According to DFT (PBEsol), Ag₁₀CaBa (P6/mmm) has a ΔHf of -0.16 eV/atom.

At the DFT (PBEsol) level, BiAgPdBaSb (P4/nmm) (1/1 superlattice) shows a ΔHf of -0.65 eV/atom.

According to DFT (r2SCAN), Zn₈Pd₄La (I4/mmm) has a ΔHf of -0.46 eV/atom.

At the DFT (PBEsol) level, MoTi₃Ge₂ (P3̄m1) shows a ΔHf of -0.55 eV/atom.

According to DFT (PBEsol), Hf3Zr3Ru4Ir2 (P4/mmm) (1 + 1 superlattice) has a ΔHf of -0.73 eV/atom.

According to DFT (r2SCAN), L10 PtNi (remark: doubtful: it includes the strain energy of another functional's geometry) has a ΔHf of -0.13 eV/atom. In experiments on Pt0.5Ni0.5 (alloy, Fm-3m), the formation enthalpy is -9.264 kJ/mol (298 K, solid solution, from solid Pt and Ni).

According to DFT (r2SCAN), Ga₂Ni₉Co (P4/mmm) has a ΔHf of -0.18 eV/atom.

According to DFT (r2SCAN), Mg2ZnSi (Amm2) has a ΔHf of -0.07 eV/atom.

According to r2SCAN0, strontium metaborate (Pbcn) has a ΔHf of -2.96 eV/atom.

At the DFT (r2SCAN) level, Hg₂Cd₄Se₂Te₃S (C2) shows a ΔHf of -0.49 eV/atom.

According to DFT (PBEsol), InPd₃AuNi (P6̄m2) has a ΔHf of -0.16 eV/atom.

According to DFT (r2SCAN), InAuPd₂ (P4/mmm) has a ΔHf of -0.48 eV/atom.

According to rev-vdW-DF2, Ga₂Mg₂TeS₄ (P3̄m1) has a ΔHf of -0.90 eV/atom.

According to r2SCAN+rVV10, C₄H₃BrO₄ (P1̄) has a ΔHf of -0.66 eV/atom.

According to PBE+U, alpha-vanadium(V) oxide has a ΔHf of -2.34 eV/atom. Measurements on it find a formation enthalpy of -1551 kJ/mol (orthorhombic, 298 K).

At the MACE-MPA-0+D3(BJ) (machine-learned potential) level, Mg₄KSb₃ (R3̄m) shows a ΔHf of -0.42 eV/atom.